Computed values

At the r²SCAN+rVV10 level, CsAuNpTe3 (Cmcm) shows a largest local spin moment inside an integration sphere of 3.36 μB and an E(best non-AM order) − E(best AM order) of -5.6 meV per magnetic atom.

According to hybrid DFT (HSE06), NaSi6N4 (P1, no. 1) has a computed bandgap of 1.2 eV.

At the DFT (r2SCAN) level, PtRhFe2 (P4/mmm, no. 123) shows a C11 of 293 GPa, a C12 of 153 GPa, a C13 of 187 GPa, a C33 of 302 GPa, a C44 of 135 GPa and a C66 of 145 GPa.

At the r²SCAN+rVV10 level, NiMg3Sr4O4 (P-4m2, no. 115) shows a crystal density of 4.25 g/cc, a signed distance to the hull of all other phases (positive above) of 177 meV atom⁻¹, a cohesive energy (E_coh) of 4.35 eV/atom and a N(EF) of 0.26 per eV per atom.

At the r²SCAN+U level, chromium metaphosphate (CrP3O9) (P-6c2, no. 188) shows a formation energy per atom of -2.4 eV/atom.

According to hybrid DFT (HSE06), ZnCa5O6 (C2/m, no. 12) has a mean atomic volume of 13 Å^3/atom.

At the DFT (r2SCAN) level, K4LiPu3O8 (R-3m) shows a Pu magnetic moment of 3.87 μB.

At the DFT (r2SCAN) level, GaMgTlF6 (Imma, no. 74) shows a principal component of the electric field gradient at the gallium site of 4.37 ×10²¹ V/m², an electric field gradient asymmetry η at the gallium nucleus of 0.21, a Ga quadrupolar coupling constant CQ (absolute value) of 18.1 MHz and a highest ν_NQR(Ga) of 9.10 MHz.